Within r2SCAN+rVV10, amorphous Si90Ba10 oxynitride with 71% N (remark: a learned potential made the glass) is found to have a density ρ of 3.247 g/cc, an elastic modulus of 159.517 GPa, a cation coordination number (mean) of 4.371, a mean bond length ⟨d⟩ of 1.929 Å and a formation energy per atom of -1.591 eV per atom.
amorphous Al38Hf33Si29 oxynitride with 5% N was studied in r2SCAN+rVV10 (remark: a learned potential made the glass), where its density ρ equals 5.206 g/cc, its elastic modulus equals 114 GPa, its cation coordination number (mean) equals 4.87, its mean bond length ⟨d⟩ equals 1.888 Å and its formation energy per atom equals -3.18 eV per atom.
Within r²SCAN, cobalt indium silicide (Co₂In₂Si₃) (space group P3̄m1, no. 164) is found to have a density ρ of 6.35 g/cc, a formation energy with respect to competing phases of 59 meV atom⁻¹, a cohesive energy of 4.29 eV per atom and a total DOS at the Fermi energy of 0.35 per eV per atom.
Within r2SCAN+rVV10, non-crystalline As₃₉Se₄₈Te₁₃ (remark: a learned potential made the glass) is found to have a density ρ of 4.66 g/cc.
PbPr₂Si₂S₈ (space group Cc, no. 9) was studied in r²SCAN, where its density ρ equals 4.18 g/cc and its formation energy with respect to competing phases equals -15 meV atom⁻¹. Experiment gives PbPr2Si2S8 (R-3c) a density of 4.299 g/cm³ (calculated from X-ray cell).
MnCo₄Pt₃ intermetallic (space group R3̄m, no. 166) was studied in r²SCAN, where its density ρ equals 13.79 g/cc, its formation energy with respect to competing phases equals 130 meV atom⁻¹, its cohesive energy equals 5.06 eV per atom and its total DOS at the Fermi energy equals 0.67 per eV per atom.
Ni₂SiO₄ (space group Fd3̄m, no. 227) was studied in r²SCAN, where its density ρ equals 5.35 g/cc, its formation energy with respect to competing phases equals 4 meV atom⁻¹ and its cohesive energy equals 5.58 eV per atom. Measurements on Ni2SiO4 (Fd-3m) find a density of 5.35 g/cm³ (spinel).
Ti₆RuTeSe (space group P6̄, no. 174) was studied in r²SCAN, where its density ρ equals 6.484 g/cc, its mean distance to the closest neighbouring atom equals 2.599 Å, its unit-cell parameter a equals 7.193 Å, its cell parameter along the c axis equals 3.400 Å and its mean first-shell distance at the Ti site equals 2.937 Å.
Hg₂SiSF₆ (space group I4̄2d, no. 122) (no spin) was studied in r²SCAN, where its density ρ equals 6.63 g/cc and its cohesive energy equals 3.65 eV per atom.
iron oxide (Fe₇O₈) (space group P1̄, no. 2) was studied in r2SCAN+U, where its density ρ equals 5.44 g/cc and its formation energy with respect to competing phases equals 69 meV atom⁻¹.
Within PBEsol, U₃FePt₂Ga₃ intermetallic (space group P6̄, no. 174) (remark: doubtful) is found to have a density ρ of 14.34 g/cc, a mean distance to the closest neighbouring atom of 2.638 Å, a unit-cell parameter a of 6.756 Å, a cell parameter along the c axis of 4.012 Å, an average nearest-neighbor distance around Pt (CN = 9) of 2.773 Å and an average nearest-neighbor distance around Fe (CN = 9) of 2.681 Å.
Ta2WMoN2 (space group P4mm) was studied in r²SCAN, where its density ρ equals 14.98 g/cc, its formation energy with respect to competing phases equals 49 meV atom⁻¹, its cohesive energy equals 7.37 eV per atom and its total DOS at the Fermi energy equals 0.23 per eV per atom.
Within r2SCAN+rVV10, SeO₂ (space group P4₁2₁2, no. 92) is found to have a density ρ of 4.41 g/cc, a formation energy with respect to competing phases of 53 meV atom⁻¹ and a cohesive energy of 3.50 eV per atom. In experiments on SeO2 (downeyite, P42/mbc), the density is 4.161 g/cm³ (X-ray).
Within a learned potential, non-crystalline As₁₆Si₉Se₄₅Te₃₀ is found to have a density ρ of 4.447 g/cc, an atomic number density of 30.319 atoms/nm³ and an average CN of 2.386.
Within r²SCAN, SrZnOS (space group P6₃mc, no. 186) is found to have a density ρ of 4.35 g/cc, a formation energy with respect to competing phases of -3 meV atom⁻¹ and a cohesive energy of 4.32 eV per atom.
Within r2SCAN+rVV10, Ge₄SeF₆ (space group R3, no. 146) is found to have a density ρ of 4.202 g/cc, a mean distance to the closest neighbouring atom of 1.952 Å, a unit-cell parameter a of 8.369 Å, a cell parameter along the c axis of 9.451 Å and a mean bond length between the Se site and its 3 nearest neighbours of 2.596 Å.